Simulation summary

DFT-r2SCAN gives Fe₃PdAs₄ (Pm, #6) a states at the Fermi level of 0.30 per eV per atom.

DFT-r2SCAN gives FeNi3 (Pnma) a plasma frequency of 5.75 eV, a rms Fermi velocity of 4.34 ×10⁵ m/s, a resistivity times mean free path of 9.50 ×10⁻¹⁶ Ω m², a lowest plasma frequency of 5.36 eV, a highest plasma frequency of 6.06 eV and a resistivity times mean free path along best axis of 7.30 ×10⁻¹⁶ Ω m².